Computed values

Q: What does hybrid DFT (HSE06) give for SrZn5 (P6/mmm)?
A: The lowest optical phonon frequency at Γ (imaginary shown as negative) is 88.57 cm^-1.

Q: What does r2SCAN+rVV10 give for triclinic Cu(NO₃)₂·6H₂O (P-1, no. 2)?
A: The Pugh ratio (K/G) is 2.35, the longitudinal sound velocity v_L is 4.32 km s⁻¹, the shear-wave speed c_s is 2.25 km s⁻¹, the mean sound speed is 2.52 km s⁻¹, the Θ_D is 372 K and the κ_L,min is 1.2 W/(m·K).

Q: What does DFT (r2SCAN) give for hexagonal GaCuHf₄C₂ (P-6m2, no. 187)?
A: The average Bader charge of Hf is 1.69 e, the average Bader charge of Cu is -1.23 e, the average Bader charge of Ga is -1.10 e and the average Bader charge of C is -2.21 e.

Q: What does HSEsol give for orthorhombic HgGe₅Si₂SbAs (Imm2, no. 44)?
A: The volume is 23.7 Å3/atom.

Task: estimate the DFT (r2SCAN) result for orthorhombic Al₂CuMo (Cmmm, no. 65).
Answer: imaginary part of the interband dielectric function at 0.5 eV 29, imaginary part of the interband dielectric function at 0.75 eV 30, imaginary part of the interband dielectric function at 1 eV 21, imaginary part of the interband dielectric function at 1.25 eV 20, imaginary part of the interband dielectric function at 1.5 eV 22 and imaginary part of the interband dielectric function at 2 eV 20

Task: estimate the DFT (PBEsol) result for tetragonal PtAg₃ (I4/mmm, no. 139).
Answer: bulk modulus K 153 GPa

Task: estimate the DFT (r2SCAN) result for Hf5P6 (C2/m).
Answer: real part of the dielectric function at 633 nm 4.2 and optical dielectric constant (imaginary part, 633 nm) 11

Task: estimate the DFT (PBEsol) result for BGaAl3As5 (Imm2) (remark: without LO-TO splitting).
Answer: highest phonon wavenumber at q = 0 (without LO–TO splitting) 563 cm^-1

Task: estimate the DFT (r2SCAN) result for antiperovskite PdMn₃N.
Answer: C11 243 GPa, C12 81.9 GPa and C44 73.7 GPa

Q: What does DFT (r2SCAN) give for cubic Ba₃SiO₅ (P-43m, no. 215)?
A: The EFG tensor eigenvalue V_zz for Ba is -10.1 ×10²¹ V/m², the Ba-site field-gradient asymmetry parameter is 0.00, the absolute value of the nuclear quadrupole coupling constant of barium is 57.7 MHz, the highest Ba NQR frequency is 28.8 MHz and the EFG tensor eigenvalue V_zz for Si is 0.00 ×10²¹ V/m².

Q: What does r2SCAN+rVV10 give for glassy Se-Ge-As (30 at.% Ge and 25 at.% As, balance Se) (remark: a learned potential made the glass)?
A: The Born effective charge averaged over As atoms is 0.15 e, the Born effective charge averaged over Ge atoms is 2.12 e and the Born effective charge averaged over Se atoms is -1.55 e.

Q: What does DFT (LDA) give for monoclinic AgRb₂Cl₇ (C2/m, no. 12)?
A: The theoretical bandgap energy is 0.61 eV.

Task: estimate the DFT (r2SCAN) result for trigonal RuPtBaO₆ (P312, no. 149).
Answer: shear elastic modulus 32.7 GPa, elastic modulus (E) 88.3 GPa, Poisson ratio 0.35, mass density 6.47 g/cm3, K 88.9 GPa and universal anisotropy index A^U 1.3

Q: What does r2SCAN+U give for monoclinic Co₃BiRb₂F₁₂ (C2/m, no. 12)?
A: The depth of the other spin channel's band edge below the valence band maximum is 0.42 eV and the opposite-spin conduction band edge above the CBM is 2.64 eV.

Task: estimate the r2SCAN+D3(BJ) result for rhombohedral LaCa₂O₂ (R-3m, no. 166).
Answer: N(E) within ~0.2 eV of E_F 0.394 states/eV per atom

Q: What does DFT (r2SCAN) give for tetragonal Ni₅Ca₂C₃ (P4/mbm, no. 127)?
A: The imaginary part of the interband dielectric function at 0.5 eV is 35, the imaginary part of the interband dielectric function at 0.75 eV is 35, the imaginary part of the interband dielectric function at 1 eV is 23, the imaginary part of the interband dielectric function at 1.25 eV is 23, the imaginary part of the interband dielectric function at 1.5 eV is 22 and the imaginary part of the interband dielectric function at 2 eV is 12.

Q: What does r2SCAN+rVV10 give for monolayer HfSe2 on W(110)?
A: The ideal work of separation (unrelaxed) is 1.34 J/m², the interlayer distance is 2.43 Å, the work function Φ of the contact is 4.98 eV and the change in vacuum level upon adsorption of the 2D material is -0.184 eV.

Task: estimate the DFT (r2SCAN) result for monoclinic CuTlF₅ (C2/c, no. 15).
Answer: DOS effective mass m_d* of the conduction band 14 m0, effective conduction band density of states (300 K) 1.2e+21 cm^-3, energy difference from the first conduction band to the next with the same spin 0.00 eV, effective mass of a hole (m*_h) 5.1 m0, hole DOS effective mass 9.5 m0 and effective density of states for holes at T = 300 K 7.4e+20 cm^-3

Task: estimate the a learned potential, on a structure that the potential relaxed and DFT didn't result for trigonal SnGe₂Se₃ (P3m1, no. 156).
Answer: MLIP-relaxed volume (no DFT relaxation) 25.43 Å3/atom, MLFF formation energy E_form of the MLFF-optimised structure without DFT re-optimisation -0.291 eV atom⁻¹ and energy relative to competing phases from a machine-learning potential, on a geometry optimized with the potential but not with DFT 47 meV/atom

Task: estimate the DFT (r2SCAN) result for hexagonal Sn₃La₁₀As₃ (P-62m, no. 189).
Answer: electron count per formula unit in the interstitial region 0.42

Task: estimate the DFT (r2SCAN) result for ScMoGe (P4/nmm).
Answer: magnetization M 0.00 μ_B/atom

Q: What does DFT (r2SCAN) give for orthorhombic TaLaO₄ (Pbca, no. 61)?
A: The EFG tensor eigenvalue V_zz for La is 16.3 ×10²¹ V/m², the La-site field-gradient asymmetry parameter is 0.20, the absolute value of the nuclear quadrupole coupling constant of lanthanum is 81.2 MHz, the highest La NQR frequency is 17.3 MHz, the EFG tensor eigenvalue V_zz for Ta is -15.5 ×10²¹ V/m² and the Ta-site field-gradient asymmetry parameter is 0.23.

Q: What does DFT (r2SCAN) give for Sc4Pd2Al (R-3m)?
A: The E_f is -0.60 eV atom⁻¹.

Task: estimate the DFT (r2SCAN) result for monoclinic PbSnSi₂O₈ (C2/m, no. 12).
Answer: volume 10.3 Å3/atom